Within r²SCAN+U+rVV10, C2H9CoNO7P2 in P-1 is found to have a net magnetic moment of 0.00 μB/atom.

Within r²SCAN, TlAl3Te5 in P213 is found to have a bulk modulus of 30 GPa.